First-principles data

According to PBEsol, AgCuTi$_2$Zr$_2$ [P4mm, No. 99] has a volume of the conventional unit cell of 105.9 Å³ and a number of atoms in the cell of 6.